DFT results

## Ti5Bi4 [I4/m, #87]
r2SCAN results
magnetic moment: 0.61 μB/atom